r2SCAN predicts that CuCdAlS3 (space group Cm) has a V<sub>zz</sub>(Al) of -1.75 ×10²¹ V/m², an EFG asymmetry parameter η at the Al site of 0.12, an Al NQCC (absolute value) of 6.19 MHz and a highest Al NQR frequency of 1.85 MHz.

r2SCAN predicts that Gd3ZnO (space group Pm-3m) has a V<sub>zz</sub>(Gd) of -11.5 ×10²¹ V/m², an EFG asymmetry parameter η at the Gd site of 0.12, a Gd NQCC (absolute value) of 353 MHz, a highest Gd NQR frequency of 177 MHz, a V<sub>zz</sub>(Zn) of -0.44 ×10²¹ V/m² and an EFG asymmetry parameter η at the Zn site of 0.00.

r2SCAN+U predicts that triclinic PbCuF<sub>6</sub> (space group P-1) has a V<sub>zz</sub>(Pb) of -18.8 ×10²¹ V/m², an EFG asymmetry parameter η at the Pb site of 0.11, a V<sub>zz</sub>(Cu) of -26.8 ×10²¹ V/m², an EFG asymmetry parameter η at the Cu site of 0.02, a Cu NQCC (absolute value) of 142 MHz and a highest Cu NQR frequency of 71.2 MHz.

r2SCAN+rVV10 predicts that orthorhombic Rb<sub>2</sub>LiGaBi<sub>2</sub> (space group Ibam) has a V<sub>zz</sub>(Rb) of -1.80 ×10²¹ V/m², an EFG asymmetry parameter η at the Rb site of 0.35, a Rb NQCC (absolute value) of 5.81 MHz, a highest Rb NQR frequency of 2.96 MHz, a V<sub>zz</sub>(Li) of -0.068 ×10²¹ V/m² and an EFG asymmetry parameter η at the Li site of 0.97.

r2SCAN predicts that Mg2NiIrAs2 (space group Ibam) has a V<sub>zz</sub>(Mg) of -1.46 ×10²¹ V/m², an EFG asymmetry parameter η at the Mg site of 0.01, a Mg NQCC (absolute value) of 7.04 MHz, a highest Mg NQR frequency of 2.11 MHz, a V<sub>zz</sub>(Ni) of -2.27 ×10²¹ V/m² and an EFG asymmetry parameter η at the Ni site of 0.49.

r2SCAN predicts that hexagonal TiAgZn<sub>4</sub> (space group P6/mmm) has a V<sub>zz</sub>(Zn) of 5.76 ×10²¹ V/m², an EFG asymmetry parameter η at the Zn site of 0.00, a Zn NQCC (absolute value) of 17.0 MHz and a highest Zn NQR frequency of 5.10 MHz.

r2SCAN predicts that hexagonal Ba<sub>3</sub>GaN<sub>3</sub> (space group P6<sub>3</sub>/m) has a V<sub>zz</sub>(Ba) of 20.2 ×10²¹ V/m², an EFG asymmetry parameter η at the Ba site of 0.15, a Ba NQCC (absolute value) of 115 MHz, a highest Ba NQR frequency of 57.8 MHz, a V<sub>zz</sub>(Ga) of 18.9 ×10²¹ V/m² and an EFG asymmetry parameter η at the Ga site of 0.00.

r2SCAN gives orthorhombic K<sub>2</sub>TeO<sub>4</sub> (space group Fddd) a V<sub>zz</sub>(K) of -2.60 ×10²¹ V/m², an EFG asymmetry parameter η at the K site of 0.66, a K NQCC (absolute value) of 3.79 MHz, a highest K NQR frequency of 2.03 MHz, a V<sub>zz</sub>(Te) of -2.61 ×10²¹ V/m² and an EFG asymmetry parameter η at the Te site of 0.98.

r2SCAN gives monoclinic AgSiTeO<sub>6</sub> (space group C2/c) a V<sub>zz</sub>(Ag) of -14.3 ×10²¹ V/m², an EFG asymmetry parameter η at the Ag site of 0.23, a V<sub>zz</sub>(Si) of -2.04 ×10²¹ V/m², an EFG asymmetry parameter η at the Si site of 0.31, a V<sub>zz</sub>(Te) of 7.86 ×10²¹ V/m² and an EFG asymmetry parameter η at the Te site of 0.12.

r2SCAN gives tetragonal Pd<sub>7</sub>GeP<sub>2</sub> (space group I4/mmm) a V<sub>zz</sub>(Ge) of 0.26 ×10²¹ V/m², an EFG asymmetry parameter η at the Ge site of 0.00, a Ge NQCC (absolute value) of 1.23 MHz, a highest Ge NQR frequency of 0.204 MHz, a V<sub>zz</sub>(P) of -0.16 ×10²¹ V/m² and an EFG asymmetry parameter η at the P site of 0.00.

r2SCAN predicts that tetragonal YNb<sub>2</sub>Ga<sub>2</sub> (space group I4/mmm) has a V<sub>zz</sub>(Ga) of -3.10 ×10²¹ V/m², an EFG asymmetry parameter η at the Ga site of 0.00, a Ga NQCC (absolute value) of 12.8 MHz and a highest Ga NQR frequency of 6.41 MHz.

r2SCAN gives Ba2Y3Sn4 (space group P21/c) a V<sub>zz</sub>(Ba) of 7.07 ×10²¹ V/m², an EFG asymmetry parameter η at the Ba site of 0.36, a Ba NQCC (absolute value) of 40.3 MHz and a highest Ba NQR frequency of 20.6 MHz.

r2SCAN+U predicts that rhombohedral Rb<sub>6</sub>NpO<sub>6</sub> (space group R-3) has a V<sub>zz</sub>(Rb) of -11.2 ×10²¹ V/m², an EFG asymmetry parameter η at the Rb site of 0.75, a Rb NQCC (absolute value) of 36.3 MHz, a highest Rb NQR frequency of 19.7 MHz, a V<sub>zz</sub>(O) of 3.18 ×10²¹ V/m² and an EFG asymmetry parameter η at the O site of 0.16.

r2SCAN+rVV10 gives monoclinic Tl<sub>2</sub>HgTeSe (space group P2<sub>1</sub>/m) a V<sub>zz</sub>(Te) of 16.8 ×10²¹ V/m², an EFG asymmetry parameter η at the Te site of 0.94, a V<sub>zz</sub>(Se) of 18.1 ×10²¹ V/m² and an EFG asymmetry parameter η at the Se site of 0.38.

r2SCAN predicts that KYGe2O6 (space group C2/c) has a V<sub>zz</sub>(K) of 1.79 ×10²¹ V/m², an EFG asymmetry parameter η at the K site of 0.29, a K NQCC (absolute value) of 2.61 MHz, a highest K NQR frequency of 1.32 MHz, a V<sub>zz</sub>(Y) of 6.32 ×10²¹ V/m² and an EFG asymmetry parameter η at the Y site of 0.21.

r2SCAN gives CuInS2 (space group R3m) a V<sub>zz</sub>(Cu) of 2.83 ×10²¹ V/m², an EFG asymmetry parameter η at the Cu site of 0.00, a Cu NQCC (absolute value) of 15.1 MHz, a highest Cu NQR frequency of 7.53 MHz, a V<sub>zz</sub>(In) of -2.09 ×10²¹ V/m² and an EFG asymmetry parameter η at the In site of 0.00.